Simulation summary

Calculations on ZrTiPd (P4/nmm) with r2SCAN meta-GGA yield a shear modulus of 46 GPa and a Young's modulus of 124 GPa.

With r2SCAN meta-GGA, we obtain for B2 ScAl (Pm$\bar{3}$m) a shear modulus of 47 GPa and a Young's modulus of 118 GPa.

Calculations on PbCuO$_2$ (P$\bar{3}$m1) with r2SCAN+U+rVV10 yield a shear modulus of 21 GPa and a Young's modulus of 51 GPa.

Calculations on ZnMn$_3$(P$_2$O$_7$)$_2$ (P2$_1$/c) with r2SCAN+U yield a shear modulus of 41.3 GPa, a Young's modulus of 108 GPa, a Poisson ratio of 0.30, a density of 3.87 g/cm³, a hydrostatic bulk modulus of 81.6 GPa and a universal anisotropy index of 0.73.

With r2SCAN meta-GGA, we obtain for LaRuPN (P4/nmm) a shear modulus of 97.8 GPa, a Young's modulus of 248 GPa, a Poisson ratio of 0.27, a density of 7.43 g/cm³, a hydrostatic bulk modulus of 177 GPa and a universal anisotropy index of 0.18.

With r2SCAN+rVV10, we obtain for CaAg$_8$Te$_6$ (R$\bar{3}$) a shear modulus of 10.3 GPa, a Young's modulus of 27.7 GPa, a Poisson ratio of 0.35, a density of 7.30 g/cm³, a hydrostatic bulk modulus of 30.2 GPa and a universal anisotropy index of 0.59.

With r2SCAN meta-GGA, we obtain for Hf2Fe2CoRhAl2 (P-4m2) a shear modulus of 126 GPa, a Young's modulus of 312 GPa, a Poisson ratio of 0.23, a density of 10.3 g/cm³, a hydrostatic bulk modulus of 196 GPa and a universal anisotropy index of 0.00.

With r2SCAN+rVV10, we obtain for C$_8$H$_{17}$B$_{10}$NO (P2$_1$) a shear modulus of 4.4 GPa, a Young's modulus of 11.6 GPa, a Poisson ratio of 0.32, a density of 1.25 g/cm³, a hydrostatic bulk modulus of 10.7 GPa and a universal anisotropy index of 1.3.

With r2SCAN meta-GGA, we obtain for Hf$_2$TaIn (P4/mmm) a shear modulus of 43.8 GPa, a Young's modulus of 117 GPa, a Poisson ratio of 0.34, a density of 13 g/cm³, a hydrostatic bulk modulus of 122 GPa and a universal anisotropy index of 6.7.

Calculations on Sc$_3$RhPdPtGa$_3$ (P$\bar{6}$) with r2SCAN meta-GGA yield a shear modulus of 40.8 GPa, a Young's modulus of 110 GPa, a Poisson ratio of 0.35, a density of 8.14 g/cm³, a hydrostatic bulk modulus of 118 GPa and a universal anisotropy index of 1.3.

With r2SCAN meta-GGA, we obtain for BaLaScZrO$_6$ (Pmc2$_1$) a shear modulus of 86 GPa and a Young's modulus of 219 GPa.

With r2SCAN+U, we obtain for Cu$_3$Ni$_4$ZrO$_{12}$ (Im$\bar{3}$) a shear modulus of 86.1 GPa, a Young's modulus of 229 GPa, a Poisson ratio of 0.33, a density of 6.41 g/cm³, a hydrostatic bulk modulus of 223 GPa and a universal anisotropy index of 0.00.

With r2SCAN meta-GGA, we obtain for SrRh$_2$Ga (R$\bar{3}$m) a shear modulus of 42.6 GPa, a Young's modulus of 113 GPa, a Poisson ratio of 0.33, a density of 8.21 g/cm³, a hydrostatic bulk modulus of 111 GPa and a universal anisotropy index of 0.50.

With r2SCAN meta-GGA, we obtain for Sr$_2$MgSnO$_5$ (Cmc2$_1$) a shear modulus of 49.1 GPa, a Young's modulus of 119 GPa, a Poisson ratio of 0.21, a density of 5.33 g/cm³, a hydrostatic bulk modulus of 59.8 GPa and a universal anisotropy index of 2.0.

Calculations on PbBiO$_2$I (I4mm) with r2SCAN meta-GGA yield a shear modulus of 26 GPa and a Young's modulus of 65 GPa.

Calculations on HfZn11Al (C2/m) with r2SCAN meta-GGA yield a shear modulus of 62.7 GPa, a Young's modulus of 157 GPa, a Poisson ratio of 0.25, a density of 8.07 g/cm³, a hydrostatic bulk modulus of 106 GPa and a universal anisotropy index of 0.21.

Calculations on Na$_2$LiP (P6$_3$/mmc) with r2SCAN+rVV10 yield a shear modulus of 25 GPa and a Young's modulus of 60 GPa.

Calculations on Mn$_2$CrTaO$_6$ (R3) with r2SCAN+U yield a shear modulus of 92.1 GPa, a Young's modulus of 240 GPa, a Poisson ratio of 0.30, a density of 6.66 g/cm³, a hydrostatic bulk modulus of 197 GPa and a universal anisotropy index of 0.17.

With r2SCAN meta-GGA, we obtain for Nb$_2$Mn$_3$Si (P6$_3$/mmc) a shear modulus of 113 GPa and a Young's modulus of 279 GPa.

Calculations on Y$_5$Se$_5$S$_2$ (C2/m) with r2SCAN+rVV10 yield a shear modulus of 37.7 GPa, a Young's modulus of 97.0 GPa, a Poisson ratio of 0.29, a density of 5.05 g/cm³, a hydrostatic bulk modulus of 75.5 GPa and a universal anisotropy index of 0.38.

Calculations on NaAu$_2$Tl (Pmma) with r2SCAN meta-GGA yield a shear modulus of 13 GPa and a Young's modulus of 36 GPa.

Calculations on LaZn$_4$ (Cmcm) with r2SCAN meta-GGA yield a shear modulus of 33.9 GPa, a Young's modulus of 88.3 GPa, a Poisson ratio of 0.30, a density of 6.87 g/cm³, a hydrostatic bulk modulus of 74.8 GPa and a universal anisotropy index of 0.66.

Calculations on Sr$_2$Ir$_2$In$_3$Sn (Cm) with r2SCAN meta-GGA yield a shear modulus of 32.7 GPa, a Young's modulus of 83.6 GPa, a Poisson ratio of 0.28, a density of 8.73 g/cm³, a hydrostatic bulk modulus of 59.2 GPa and a universal anisotropy index of 0.88.

Calculations on (NH4)2Mo4O13 (P-1) with r2SCAN+rVV10 yield a shear modulus of 16.3 GPa, a Young's modulus of 42.4 GPa, a Poisson ratio of 0.30, a density of 3.61 g/cm³, a hydrostatic bulk modulus of 33.5 GPa and a universal anisotropy index of 1.4.